formula	space group	case	functional	γ$_{el}$ [mJ/(mol K²)]
cubic PtV$_{3}$N	Pm$\bar{3}$m	-	PBEsol+DMFT	17.270
HfTiB4	Immm	-	PBEsol+DMFT	1.902
monoclinic Rh$_{2}$CoSe$_{4}$	C2/m	+5.4% shear, axes [001] and [010]	PBEsol+DMFT	15.029
hexagonal Fe$_{6}$TiGe$_{4}$Si$_{2}$	P6/mmm	uniaxial [1$\bar{1}$00] strain of +3%	PBEsol+DMFT	129.73
Ni2Ga2Sn	P-3m1	-4.5% biaxial strain in the (0001) plane	PBEsol+DMFT	3.930
NbRhCoGa	F-43m	(110) surface, 8.6 Å film	PBEsol+DMFT	13.968
Ca2NbO4	I4/mmm	-	PBEsol+DMFT	11.018
tetragonal CoCaSb$_{2}$	P4/nmm	under an applied pressure of 6 GPa	PBEsol+DMFT	12.536
TaPd2In	P4/mmm	-	PBEsol+DMFT	5.620
NbSeS	R-3m	-	PBEsol+DMFT	4.368
tetragonal CuCoRuTi$_{3}$	I4/mmm	(001) plane strained biaxially by +0.75%	PBEsol+DMFT	22.284
cubic Ru$_{3}$Si	Fm$\bar{3}$m	-	PBEsol+DMFT	30.576
rhombohedral NiB$_{4}$	R$\bar{3}$m	(0001) plane strained biaxially by -2%	PBEsol+DMFT	1.760
Ta2Mo3Fe	R-3m	-	PBEsol+DMFT	32.580
hexagonal TiZrBSe	P$\bar{6}$m2	-	PBEsol+DMFT	5.580
monoclinic Pt$_{2}$VS$_{3}$Se$_{3}$	Cm	with the lattice vectors of SnPt$_{2}$S$_{3}$Se$_{3}$	PBEsol+DMFT	90.45
TiCo6Si6	P6/mmm	(10-11) surface, 7.3 Å film	PBEsol+DMFT	50.71
CsVSSe2	P-1	(010) surface, 6.6 Å film	PBEsol+DMFT	4.860
tetragonal MnHf$_{4}$	I4/m	(110) face, 10.9 Å slab	PBEsol+DMFT	16.165
tetragonal Ni$_{2}$Co	I4/mmm	(001) plane strained biaxially by +0.5%	PBEsol+DMFT	73.44
FeW3B4	Pc	-	PBEsol+DMFT	24.360
Zr4VN4	I4/m	(101) surface, 7.6 Å film	PBEsol+DMFT	22.626
trigonal TaVCSe$_{2}$	P3m1	(11$\bar{2}$0) plane strained biaxially by -0.75%	PBEsol+DMFT	2.695
monoclinic TiNb$_{2}$HfO$_{8}$	P2/m	-	PBEsol+DMFT	52.64
trigonal Mo$_{2}$Si	P$\bar{3}$1m	(0001) plane strained biaxially by +0.75%	PBEsol+DMFT	3.012
tetragonal Ni$_{4}$PtCo$_{4}$	I4/mmm	-	PBEsol+DMFT	211.41
trigonal Al$_{5}$Co	P$\bar{3}$m1	(10$\bar{1}$0) face, 7.3 Å slab	PBEsol+DMFT	14.676
NiVO4	C2/m	(001) surface, 12.0 Å film	PBEsol+DMFT	7.206
tetragonal Al$_{4}$FeCo$_{3}$	P4/mmm	-	PBEsol+DMFT	12.240
AlNiRhY$_{2}$	-	thin (100)-oriented layer, around 8 Å in thickness, indices relative to the ordered structure's axes	PBEsol+DMFT	8.430
Hf3VN	Pm-3m	-	PBEsol+DMFT	14.590
orthorhombic Al$_{3}$Nb$_{2}$	Fdd2	-	PBEsol+DMFT	7.650